Calculated properties

compound	symmetry	case	functional	remark	result
orthorhombic La4SiO8	Pnma, orthorhombic	-	r2SCAN	-	E_f -3.6 eV per atom
hexagonal Ti6TaAlC4	P-6m2, hexagonal	-	PET-MAD-S 1.6 (machine-learned potential)	-	E_f -0.8 eV per atom
tetragonal Ag2MgGeS4	I-4, tetragonal	-	HSE06	-	calculated smallest direct band-gap energy Eg,dir 2.43 eV; calculated energy gap including spin-orbit interaction 2.42 eV
trigonal CdSnF6	P312, trigonal	lattice fixed to that of MgSnF6	G0W0+BSE	-	electron–hole binding energy of the lowest direct excitonic state 1.102 eV; refractive index n at 589 nm with electron-hole interaction 1.570
rhombohedral Ag3CuS2	R-3m, rhombohedral	-	r2SCAN+rVV10 shifted to the HSE06 gap	-	calculated E_onset − Eg 0.44 eV; direct absorption onset at α = 10 μm⁻¹ 3.40 eV; coefficient of direct absorption for 589 nm light 0.00 per μm; maximum theoretical PV efficiency for a 0.5-micrometer-thick absorber (direct absorption only) 4.5 %
tetragonal ordered AlAs0.5P0.5	P-4m2, tetragonal	Ni on the Al site (Ni_Al)	r2SCAN with HSE06 band edges	-	emission linewidth at 300 K for electron capture by the 0 charge state 0.27 eV
orthorhombic CuC2N3	Cmcm, orthorhombic	under uniaxial strain of +2% in the [001] direction	MACE-MPA-0+D3(BJ) (machine-learned potential)	doubtful: it relaxed to a cell whose proportions differ from the given one's by over 8%	energy relative to the unstrained structure 1.692 meV atom⁻¹; tension-positive uniaxial stress 2.402 GPa
tetragonal LiScCr2O8	I-4m2, tetragonal	-	r2SCAN	-	hole effective mass in the ab plane 3.6 m_0; m*h,∥c 7.8 m_0